Computed values

When BaZrO3(110)/tetragonal BaTiO3(100) is calculated with r²SCAN+rVV10 with HSE06 band edges, the Ev(BaZrO3) - Ev(BaTiO3) is 0.0925 eV and the Ec(BaZrO3) - Ec(BaTiO3) is 1.49 eV.